Ba4Nb2O9(0001) slab [#176]; DFT (r2SCAN) (remark: may be polar); γ_surf: 1.3 J m-2